Computed values

We ran PBEsol on MgSiCSe in R3m and found that its cell volume V (hexagonal axes) is 220.8 Å³ and its number of formula units Z is 3. When CdPdO2 in P4/mmm is calculated with PBEsol, the unit-cell volume (4 atoms) is 48.92 Å³ and the volume per atom is 12.23 Å³. We ran r2SCAN on WC-type vanadium carbide and found that its cell volume is 18.58 Å³ and its number of atoms in the cell is 2. We ran LDA on tetragonal cerium dicarbide and found that its conventional cell volume (Z = 2) is 84.18 Å³. When ErPdSb in #216 is calculated with revPBE+D3, the volume of the conventional unit cell is 268.1 Å³, the number of formula units Z is 4 and the volume per atom is 22.34 Å³. We ran PBEsol on MgPt2Sn in I4/mmm and found that its volume of the unit cell (Z = 2) is 133.1 Å³ and its volume per atom is 16.64 Å³. We ran HSE06 on Ac2BeO4 in #12 and found that its volume of the conventional unit cell (28 atoms) is 394.0 Å³ and its volume per atom is 14.07 Å³. When NbW3Pt2Al6 in #160 is calculated with MACE-MPA-0 (machine-learned potential), the cell volume V (hexagonal axes) is 528.5 Å³ and the number of atoms in the cell is 36. When TlSbO3 in #148 is calculated with MACE-MPA-0 (machine-learned potential), the cell volume (hexagonal axes, Z = 6) is 604.3 Å³. We ran rev-vdW-DF2 on ZrGeO3 in #148 and found that its unit cell volume (hexagonal axes) is 482.1 Å³ and its number of atoms in the cell is 30. We ran PET-OMat-S (machine-learned potential) on AlWN2 in #164 and found that its cell volume (Z = 1) is 37.51 Å³. We ran r2SCAN+D3 on Ti3Ta2S6 in #166 and found that its volume of the conventional unit cell (hexagonal axes, Z = 3) is 524.4 Å³. We ran HSE06 on LuCuGe in #194 and found that its unit-cell volume (6 atoms) is 110.1 Å³ and its volume per atom is 18.35 Å³. We ran r2SCAN on Zr4Pb3C2 in #194 and found that its volume of the conventional unit cell is 376.7 Å³ and its number of formula units Z is 2. We ran HSE06 on LiYTi2O6 in #146 and found that its unit-cell volume (hexagonal axes) is 325.3 Å³, its number of atoms in the cell is 30 and its volume per atom is 10.84 Å³. When Fe5CoGa2 in #115 is calculated with r2SCAN, the volume of the conventional unit cell (Z = 1) is 95.68 Å³. When Rb2AsSnH in #11 is calculated with PBEsol, the unit cell volume (10 atoms) is 308.4 Å³. We ran PBE0 on In5P2As3 in I-4m2 and found that its unit cell volume is 544.9 Å³, its number of atoms in the cell is 20 and its volume per atom is 27.24 Å³. When C18H9Cl2N3O3 in #2 is calculated with r2SCAN+rVV10, the cell volume V is 778.4 Å³ and the number of atoms in the cell is 70. When NiScGa2S5 in P3m1 is calculated with rev-vdW-DF2, the unit cell volume is 178.8 Å³, the number of formula units Z is 1 and the volume per atom is 19.87 Å³. When PtAu in #166 is calculated with PBEsol, the unit-cell volume (hexagonal axes) is 95.53 Å³ and the number of formula units Z is 3. We ran r2SCAN on Be3ReN4 in #215 and found that its cell volume V (Z = 1) is 71.12 Å³. When AlBAs2 in R3m is calculated with PBE, the conventional cell volume (hexagonal axes, Z = 3) is 224.5 Å³. When Sr2CoB2O6 in C2/m is calculated with PET-OMat-S (machine-learned potential), the unit cell volume (Z = 2) is 260.2 Å³.